r²SCAN predicts that MgPd₆Ga (Cmmm) has a net moment of 0.00 μB/atom.
the study of a defect in HSE06 (with r2SCAN's lattice and size correction) predicts that F on O's site in Ba2AsO3N (Pnma) has a defect's acceptor level by HSE06, above the valence-band top of 2.15 eV, a defect's deepest level by HSE06, from the nearer band edge of 2.15 eV and a F's donor level below the conduction-band bottom, by HSE06 of 2.33 eV.
r²SCAN predicts that Nb₂VFe (P4/mmm) has an electrons per atom (filled shells, Nb 4d) of 4.4, a band centre from the Fermi level (filled shells, Nb 4d) of -2.19 eV, an electrons per atom (filled shells, V 3d) of 4.0, a band centre from the Fermi level (filled shells, V 3d) of -1.36 eV, an electrons per atom (filled shells, Fe 3d) of 6.8 and a band centre from the Fermi level (filled shells, Fe 3d) of -2.08 eV.
r2SCAN+rVV10 shifted to the HSE06 gap gives Sr₄SbBr₅ (Immm) a refractive index at long wavelengths of 2.03, an electronic permittivity of 4.12, a refractive index at 589 nm of 2.31, a birefringence at long wavelengths of 0.068, a birefringence at 589 nm of 0.492 and an onset of direct absorption at 1 per μm of 2.10 eV.
r²SCAN gives La₂Ru₃CoPb₄ (P-4m2) a volume of 23.3 Å³/atom.
r2SCAN with HSE06 band edges predicts that a Zn antisite on the Sn site (Zn_Sn) in ZnSn₂O₅ (Cmcm) (in the growth environment that most promotes this defect) (remark: further charges may be stable) has a formation energy with Fermi level at valence band top (charge +2) of 4.03 eV, a formation energy with Fermi level at valence band top (charge 0) of 3.44 eV, a formation energy with Fermi level at valence band top (charge -1) of 3.58 eV and a formation energy with Fermi level at valence band top (charge -2) of 5.34 eV.
PBEsol gives BaHSBr (P63mc) a lowest optical phonon at the zone centre (negative if imaginary) of 37.85 cm⁻¹, a mean electronic relative permittivity of 3.439, a long-wavelength refractive index (mean over directions) of 1.855 and a birefringence (extraordinary less ordinary index) of -0.082.
r2SCAN with spin–orbit coupling predicts that CB electrons in Mo₃Se₄S₂ (P3m1) (remark: The undoped crystal's own electrons and holes change the coefficient by 10 μV/K or more up to 10¹⁸ per cm³ at 600 K and up to 10¹⁹ at 900 K, and the second set's often at heavier doping and lower temperature too. Those values hang on the gap, and on giving electrons and holes the same relaxation time. r2SCAN usually makes a gap too narrow. HSE06 gives these bands a gap of 0.83 eV) has a Seebeck coefficient at 900 K (doping 1e+18 per cm³) of -133 μV/K, a Seebeck coefficient at 900 K (doping 1e+19 per cm³) of -285 μV/K, a Seebeck coefficient at 900 K (doping 1e+20 per cm³) of -197 μV/K and a Seebeck coefficient at 900 K (doping 1e+21 per cm³) of -43 μV/K.